With r²SCAN+rVV10, we obtain for YTlSe₂ (No. 166) a unit cell volume (hexagonal axes) of 342.7 Å³ and a number of atoms in the cell of 12. Calculations on LuPO4 (I41/a) with HSE yield a unit cell volume of 251.2 Å³, a number of formula units Z of 4 and a volume per atom of 10.47 Å³. With GGA-PBEsol, we obtain for AgRhIrCa₂ (No. 8) a unit cell volume of 206.5 Å³ and a number of formula units Z of 2. Calculations on Sr2MgAg (Amm2) with r²SCAN yield a unit cell volume of 284.2 Å³ and a number of formula units Z of 2. Calculations on NaTe (No. 55) with GGA-PBEsol yield a unit cell volume (8 atoms) of 221.6 Å³. Calculations on TiCu3 (Pm-3m) with MACE-MPA-0 (machine-learned potential) yield a unit cell volume (Z = 1) of 53.33 Å³. With rev-vdW-DF2, we obtain for YScAu2Pb2 (P3m1) a unit cell volume of 142.3 Å³ and a number of atoms in the cell of 6. With r²SCAN+rVV10, we obtain for SnBa₂S₄ (No. 14) a unit cell volume of 803.3 Å³ and a number of formula units Z of 4.